PBEsol+DMFT predicts that LaNiGe (space group P4/nmm, #129) has an electronic specific heat coefficient of 7.425 mJ/(mol K²).

PBEsol+DMFT gives RhPt3 (space group Fmmm) an electronic specific heat coefficient of 21.304 mJ/(mol K²).

PBEsol+DMFT predicts that Y3Fe2Co6Ni (space group R-3m, #166) has an electronic specific heat coefficient of 161.5 mJ/(mol K²).

PBEsol+DMFT gives Ni2Ga2Al (space group P-3m1) an electronic specific heat coefficient of 3.615 mJ/(mol K²).

PBEsol+DMFT gives CoIr2Al2 (space group I4/mmm, #139) an electronic specific heat coefficient of 30.375 mJ/(mol K²).

PBEsol+DMFT gives a (010)-oriented surface of W2CoNi (space group C2/m, #12) (5.5 Å slab) an electronic specific heat coefficient of 18.212 mJ/(mol K²).

PBEsol+DMFT predicts that RuIr (space group P-6m2, #187) has an electronic specific heat coefficient of 4.648 mJ/(mol K²).

PBEsol+DMFT predicts that TaNb4Se4 (space group I4/m, #87) has an electronic specific heat coefficient of 10.584 mJ/(mol K²).